{"compound": "orthorhombic CuAu₅Zn₆", "space_group": "Immm, no. 71", "method": "DFT (r2SCAN)", "volume of the conventional unit cell (24 atoms) [Å³]": 363.6}
{"compound": "rhombohedral RbZnCdBO₃Cl₂", "space_group": "R3, no. 146", "method": "vdW-DF3-opt1", "unit-cell volume (hexagonal axes) [Å³]": 613.0, "number of atoms in the cell": 27, "volume per atom [Å³]": 22.70}